(Lu0.25Bi0.75)2Sn2O7 (Fd-3m), disordered solid solution | DFT (r2SCAN) (remark: The cell didn't keep the structure that is given, since the atoms of one kind of site moved 0.31 Å together, so its values are those of a distorted form) | ⟨Lu–O⟩ bond length: 2.46 Å | ⟨Bi–O⟩ bond length: 2.58 Å
Tl2GeCl4 (I4/mmm) | r2SCAN+rVV10 shifted to the HSE06 gap | calculated energy difference ΔE (absorption onset minus band gap): 0.00 eV | direct absorption onset at α = 10 μm⁻¹: 2.05 eV | α_dir(589 nm): 11 per μm | ideal solar conversion efficiency of a 0.5 micron thick PV cell without phonon-assisted absorption: 23.8 %
V2CaO4 (P21/c) | r2SCAN+U shifted to the HSE06 gap | n_∞: 2.16 | electronic dielectric constant: 4.65 | refractive index at 589 nm: 2.25 | double refraction at long wavelengths: 0.101 | birefringence at a wavelength of 589 nm: 0.141 | Abbe value: 12
Fr2Li3GaO4 (Ibam) | DFT (r2SCAN) | conduction-band density-of-states effective mass: 0.33 m₀ | N_c at room temperature: 4.7e+18 per cm³ | energy of the next conduction band above the lowest one: 0.72 eV | effective mass of holes: 4.9 m₀ | m*_DOS,h: 9.3 m₀ | N_V (300 K): 7.2e+20 per cm³
AlCr2 (I4/mmm) | DFT (r2SCAN) | net magnetic moment μ: 0.0 μB per atom
FeAuI4 (I-4), constrained to the AgFeI4 lattice | DFT (r2SCAN) | net magnetic moment μ: 0.8 μB per atom
In4Au4Ba3 (Immm) | DFT (r2SCAN) | C44: 17.0 GPa | C55: 13.2 GPa | C66: 41.7 GPa
Mn2TbSi2 (I4/mmm) | DFT (r2SCAN) | largest phonon frequency in the Brillouin zone: 416 1/cm | average phonon frequency: 220 1/cm | Debye characteristic temperature from the first moment of the phonon spectrum: 422 K | maximum phonon gap: 49 1/cm | vibrational energy at 0 K: 41.0 meV per atom | mass-specific isochoric heat capacity at 298 K: 0.345 kJ/(kg K)
ZrHfO4 (Pc), complex of Y on the Zr site and Ga on the Hf site, ordered arrangement of the alloy atoms | DFT (r2SCAN) | transition level ε(2-/0) measured from the VBM: 0.53 eV
Rh2Zr3Hf2 (C2/m) | DFT (r2SCAN) | color coordinate L*: 79 | a* value: -1 | b*: 2 | chroma (C*_ab): 2
LaSi2P6 (Cmc21), vacancy on the La sublattice, site at 0 0.31 0.98, multiplicity 4, Wyckoff letter a | r2SCAN with HSE06 band edges (remark: further charges may be stable) | zero-phonon line (ZPL) for hole capture at q = -3: 1.00 eV | Franck-Condon shift d_FC for capture of a hole by a center of charge -3: 0.10 eV | peak photon energy emitted if hole capture by the -3 charge state is radiative: 0.90 eV | emission bandwidth at room temperature for hole capture by a center of charge -3: 0.17 eV
AgYbCaSi3 (Fmmm) | DFT (r2SCAN) | ρλ product along the least favorable axis: 71.1 ×10⁻¹⁶ Ω m²